Simulation summary

| Compound | Symmetry | Method | Result |
|---|---|---|---|
| Zn2MgS3 | #156 | DFT (PBEsol) | conventional cell volume (6 atoms) 121.8 Å³ |
| AlAuAsCl | #156 | rev-vdW-DF2 | conventional cell volume 109.4 Å³; number of formula units Z 1; volume per atom 27.35 Å³ |